crystal, space group, case, method, remark, E_surf [J/m^2]
In6MgCa5, Immm, "(001) facet, terminated by Ca over CaIn2", DFT (r2SCAN), -, 0.7
Mg6Be24Se25S5, Pm, (012) surface, r²SCAN+rVV10, perhaps lowered by a distortion, 0.8
In2Y6N, Fm-3m, "(111) facet, 5.5 Å thin film", r²SCAN+D3(BJ)-ATM, -, 1.2
SnSrBa, Pnma, "(001) facet, terminated by Ba over Sn", DFT (r2SCAN), -, 0.5
Po2Te3, C2/m, (20-1) facet, r²SCAN+rVV10, -, 0.3
ZnPd2LaMg, I-4m2, "(100) facet, 4.0 Å thin film", r²SCAN+SOC, doubtful: it includes the strain energy of another functional's geometry, 1.1
AlMn3Y2, R-3m, (01-12) facet, DFT (r2SCAN), -, 1.4
NaLi6Pb8Cl24, C2, (100) surface, DFT (r2SCAN), -, 0.1
TaCu3Se3S, R3m, (10-11) facet, DFT (r2SCAN), may be polar, 0.7
TiGeO4, Cmmm, (310) facet, r²SCAN+rVV10, -, 1.4
Pd2Ca6Ge, P-62m, "(10-10) facet, 20.1 Å thin film", DFT (PBEsol), -, 0.6
In2Ni2O7, Fd-3m, "(211) facet, non-spin-polarized", r²SCAN+U, may be polar, 1.9
B2 RhSc, Pm-3m, "(100) facet, terminated by half a plane of Rh over Sc", DFT (r2SCAN), -, 2.1
Sn2Ga3InBe2As8, P2, (111) facet, DFT (r2SCAN), may be polar, 0.8
Sn2TlBr5, P21/c, (11-1) facet, r²SCAN+rVV10, perhaps lowered by a distortion, 0.2
AlMoTaTi, P4mm, "(110) facet, 9.2 Å thin film", DFT (r2SCAN), -, 2.3
AlY2Ge3, Pnma, "(101) facet, terminated by Y over Al and Ge", DFT (r2SCAN), -, 0.9
ZnAg2SiTe4, I-4, (101) facet, DFT (r2SCAN), -, 0.3
UPd2Al3, P6/mmm, (21-30) surface, DFT (r2SCAN), -, 1.7
RuMoNb6, R-3m, (11-23) facet, r²SCAN+rVV10, -, 3.1
TaCuAg2Te4, P-42m, (001) facet, DFT (r2SCAN), -, 0.3
ZnMg2N2, I4/mmm, "(110) facet, 11.1 Å thin film", hybrid DFT (HSE06), -, 0.6
YNi3, R-3m, (01-12) surface, DFT (r2SCAN), -, 1.8
stannite copper cadmium tin sulfide, -, "(102) facet, terminated by 2 S over Cu2CdSn", DFT (r2SCAN), -, 0.5
Bi12Ni4La, Im-3, "(211) facet, non-spin-polarized", r²SCAN+rVV10, perhaps lowered by a distortion, 0.7
Mg4Sn3, Immm, "(110) surface, 7.9 Å film", hybrid DFT (HSE06), doubtful: it includes the strain energy of another functional's geometry, 0.5
Ga3CuBa, I4mm, "(100) facet, 6.6 Å thin film", DFT (r2SCAN), -, 0.8
Al2SiTe, Pna21, (100) facet, r²SCAN+rVV10, -, 0.8
Hg3TeS2, Imm2, (132) facet, r²SCAN+rVV10, -, 0.3
beta-K2SO4-type rubidium tetrachlorocobaltate, -, "(001) facet, terminated by Rb over 2 Cl", r²SCAN+U+rVV10, -, 0.2
LaPdSb2, P4/nmm, (201) surface, DFT (r2SCAN), perhaps lowered by a distortion, 0.8
Ni2Fe5, I4/mmm, (001) facet, DFT (r2SCAN), -, 2.2